DFT results

| Crystal | Symmetry | Method | Remark | Result |
|---|---|---|---|---|
| PbSe₂ | #140 | PBEsol | - | unit cell volume 314.2 Å³; number of formula units Z 4 |
| PbHg5S3Se3 | Cm | r2SCAN | - | cell volume 696.1 Å³; number of atoms in the cell 24 |
| Au₃In₂Sb | #63 | r2SCAN | - | cell volume V (24 atoms) 546.3 Å³ |
| Ga₁₂Mn₅ | #38 | r2SCAN | - | conventional cell volume (Z = 2) 552.2 Å³ |
| cubic CdTe | #216 | PET-OMat-S+D3(BJ) (machine-learned potential) | - | conventional cell volume 277.8 Å³; number of atoms in the cell 8; volume per atom 34.73 Å³ |
| HfSn2S4Se2 | P-3m1 | LDA | - | volume of the conventional unit cell 202.4 Å³; number of formula units Z 1; volume per atom 22.48 Å³ |
| PtZn₂ | #225 | PBE | - | unit cell volume 213.5 Å³; number of formula units Z 4; volume per atom 17.79 Å³ |
| MnFeNi6 | Cmmm | MACE-MPA-0 (machine-learned potential) | - | cell volume (Z = 4) 361.5 Å³; volume per atom 11.30 Å³ |
| AgCl₆V | #148 | r²SCAN+rVV10 | - | unit cell volume (hexagonal axes) 526.1 Å³; number of formula units Z 3 |
| AlTi₃ | #59 | LDA | - | volume of the unit cell (Z = 2) 125.4 Å³ |
| AgSe | #63 | r²SCAN+rVV10 | - | volume of the unit cell 586.3 Å³; number of atoms in the cell 24 |
| Cu₃NiRu₂W₂ | #65 | MACE-MPA-0 (machine-learned potential) | - | conventional cell volume 212.1 Å³; number of formula units Z 2 |
| Ba2FePbO6 | Fm-3m | PBEsol | not the ground state | conventional cell volume (40 atoms) 549.5 Å³; volume per atom 13.74 Å³ |
| GaSb | #136 | HSE06 | - | volume of the unit cell (Z = 4) 244.8 Å³ |
| Al₃BaSn | #107 | r2SCAN | - | unit cell volume 254.8 Å³; number of atoms in the cell 10 |
| Ir₃Ru | #194 | r2SCAN | - | cell volume (8 atoms) 112.4 Å³ |
| Cu₃Zn₈Zr₃ | #71 | r2SCAN | - | cell volume V (28 atoms) 426.7 Å³ |
| C₁₂H₉ClN₂O₄ | #2 | r²SCAN+rVV10 | - | unit cell volume 541.0 Å³; number of formula units Z 2 |
| M'-type O₄TaY | - | r2SCAN | - | unit-cell volume 147.2 Å³; number of formula units Z 2 |
| CoCu₄Ti₇ | #35 | PBEsol | - | unit cell volume (Z = 2) 345.5 Å³ |
| GeNiPdSi | #6 | PET-OMat-S (machine-learned potential) | - | volume of the conventional unit cell (Z = 2) 115.6 Å³; volume per atom 14.44 Å³ |
| spinel MgO₄V₂ | - | r2SCAN | - | volume of the conventional unit cell 591.9 Å³; number of formula units Z 8 |
| Mn3Co4Ge | I4/mmm | r2SCAN | - | volume of the unit cell 183.8 Å³; number of atoms in the cell 16 |
| F₄MnNa | #14 | r2SCAN | - | conventional cell volume 144.1 Å³; number of formula units Z 2 |